First-principles data

When ZrPoTe (space group P6₃mc) is calculated with rev-vdW-DF2, the unit cell volume is 189.6 Å³ and the number of atoms in the cell is 6.

We ran PBEsol on Sc4RuIr3 (space group Im-3m) and found that its unit cell volume (Z = 2) is 257.9 Å³.

When MgCdTeS (space group Cm) is calculated with PET-MAD-S 1.6 (machine-learned potential), the unit cell volume (16 atoms) is 457.9 Å³.

When Al₂Te₃ (space group P3m1) is calculated with r2SCAN+D3(BJ), the unit cell volume (Z = 1) is 148.3 Å³.

When GaAl2NP2 (space group P3m1) is calculated with PET-OMAD-S (machine-learned potential), the unit cell volume is 101.1 Å³ and the number of atoms in the cell is 6.

We ran r2SCAN on BaLa₃Ga₅Al (space group Amm2) and found that its unit cell volume (20 atoms) is 549.8 Å³.

When La₂MnFeO₆ (space group P4/mmm) is calculated with CHGNet 0.3.0 (machine-learned potential), the unit cell volume (10 atoms) is 122.8 Å³.

We ran MS2 on RuCoGa₂ (space group Fm3̄m) and found that its unit cell volume (16 atoms) is 201.0 Å³.